1. ZnMg3Te4 [Pmn21, orthorhombic]: the study of doping limits (r²SCAN, against HSE06's band edges) p-type doping limit above the valence-band top 0.01 eV, n-type doping limit below the conduction-band bottom 0.399 eV